First-principles data

Formula, Space group, System, Method, Remark, Result
TaNb3Te8, P-6m2, -, r²SCAN+rVV10, -, density ρ 7.45 g/cc
CeHgBr6, P-31m, -, r²SCAN+rVV10, -, first-neighbor distance r(Ce–Br) 2.80 Å; first-neighbor distance r(Hg–Br) 2.82 Å
Sc6SiAs2S3, "C2/m, #12", -, r²SCAN, -, number of electrons in occupied 3d states per Sc atom 1.9; occupied Sc 3d band center relative to the Fermi level -3.22 eV; number of electrons in occupied 3p states per Si atom 3.4; occupied Si 3p band center relative to the Fermi level -2.11 eV; number of electrons in occupied 4s states per As atom 1.6; occupied As 4s band center relative to the Fermi level -11.52 eV
Nb4Ni5Sn5, "I-4, #82", -, r²SCAN, -, energy above the ground-state hull 0.0 meV/atom; cohesive energy (E_coh) 4.96 eV per atom; density ρ 8.02 g/cc; E_form (SOC) -0.295 eV per atom
MoO2(NO3)2, P21/c, "(10-1) surface, ending in half a plane of O over N, 2 O, O, Mo, O, half a plane of O and 2 O, from the bulk band edges", r²SCAN+rVV10, -, CBM depth below vacuum 5.38 eV
Ba2YAlTe5, "Cmc2_1, #36", -, r²SCAN+rVV10, -, energy above the ground-state hull 0.0 meV/atom; cohesive energy (E_coh) 4.39 eV per atom; density ρ 5.35 g/cc; E_form (SOC) -1.593 eV per atom
HfGeSe6, "C2/m, #12", -, r²SCAN+rVV10, -, atomic volume 24.7 A^3/atom
Zn2GeSiP4, I-4, "Li on Zn's site, site 2c at 0 0.5 0.25", HSE, -, (0/-) level relative to the valence band maximum 0.04 eV; (0/-) level's depth below the conduction band minimum 1.85 eV
SrCaGaGe, "Amm2, #38", -, r²SCAN, -, atomic volume 27.7 A^3/atom
LiMg4Os2H13, "P6_3/mmc, #194", Dy_Li defect, HSE, further charges may be stable; 4f levels left out, (2+/+) level relative to the valence band maximum 3.65 eV; (2+/+) level's depth below the conduction band minimum 0.95 eV; (+/-) level relative to the valence band maximum 3.79 eV; (+/-) level's depth below the conduction band minimum 0.80 eV
La2NiAl10, "I4/mmm, #139", -, r²SCAN, -, unscreened Drude plasma energy 3.35 eV; lowest bare plasma energy over all polarisations 2.32 eV; energy of the lowest-lying plasmon 14.11 eV; negative of the ratio of the real to the imaginary part of the permittivity at 633 nm 0.11; solar absorptance of an opaque sample 38 %; fraction of daylight transmitted by a 10-nm-thick film 17 %
Ca2PdCuSb2, "P-6m2, #187", -, r²SCAN, -, V_zz(Ca) -0.26 ×10²¹ V/m²; electric field gradient asymmetry η at the calcium nucleus 0.00; unsigned quadrupole coupling constant (QCC) of Ca 0.256 MHz; maximum calcium nuclear quadrupole resonance (NQR) frequency 0.055 MHz; V_zz(Pd) 3.76 ×10²¹ V/m²; electric field gradient asymmetry η at the palladium nucleus 0.00